Simulation summary

Ta2IrPtCu2Al2 (space group P-4m2) by PET-MAD-S 1.6 (machine-learned potential) => E_f -0.5 eV atom⁻¹
In2ZnGeO6 (space group No. 146) by r²SCAN => electron DOS effective mass 0.22 m0, effective density of states at the conduction band edge at room temperature 2.5e+18 cm⁻³, ΔE to next CB 3.66 eV, effective mass of a hole (m*h) 2.9 m0, mh* (DOS) 5.9 m0, 300 K effective density of valence-band states NV 3.6e+20 cm⁻³
Pd6SrSi6 (space group No. 72) by r²SCAN => real permittivity ε′ at 633 nm 1.6, absorptive part ε2 of the complex permittivity for 633 nm light 19
Al2TaHf (space group No. 65) by SevenNet-0 (machine-learned potential) (remark: doubtful: it relaxed to a cell whose proportions differ from the given one's by over 8%) => E_f -0.3 eV atom⁻¹
nowackiite (Zn3Cu6As4S12), (10-11) facet, terminated by Zn over As (out of AsS), S (out of ZnS) and AsS, from the bulk band edges by r²SCAN => conduction band minimum below the vacuum level 3.8 eV
β-gallium oxide, Ge_Ga-S_O pair by HSE06 => ε(3+/+) − Ev 1.13 eV, Ec − ε(3+/+) 3.05 eV
hexagonal holmium trihydride, holes by r2SCAN with spin–orbit coupling (remark: The undoped crystal's own electrons and holes change the coefficient by 10 μV/K or more up to 10¹⁹ per cm³ at 300 K, up to 10¹⁹ at 600 K and up to 10²⁰ at 900 K, and the second set's often at heavier doping and lower temperature too. Those values hang on the gap, and on giving electrons and holes the same relaxation time. r2SCAN usually makes a gap too narrow. In the DFT code and without spin-orbit coupling, HSE06 gives these bands a gap of 0.18 eV) => peak thermoelectric power factor per relaxation time at room temperature 2.3 ×10¹⁰ W/(m K² s), peak thermoelectric power factor per relaxation time at 600 K 5.9 ×10¹⁰ W/(m K² s), peak thermoelectric power factor per relaxation time at 900 K 11 ×10¹⁰ W/(m K² s)
AlGa7Sb8 (space group No. 216), Si_Ga, 4a site at x = 0, y = 0, z = 0, growth conditions giving the lowest defect formation energy by r2SCAN+rVV10 with HSE06 band edges => ΔHf (EF = E_VBM + Eg/2) 0.80 eV